{"compound": "calcium iron arsenide (CaFe2As2)", "space_group": "I4/mmm", "system": "double counting: fixed, bands: r2scan, kelvin: 600", "method": "r2SCAN+DMFT at 600 K with a fixed double counting", "magnetic ions' share of the states at the poorer edge of the gap by DMFT, taken as 0 if there is no gap or a wide band sets it [%]": 0.00}
{"compound": "intermetallic TaMn", "space_group": "I41/amd", "method": "r2SCAN+DMFT at 600 K with a fixed double counting", "magnetic ions' share of the states at the poorer edge of the gap by DMFT, taken as 0 if there is no gap or a wide band sets it [%]": 0.00}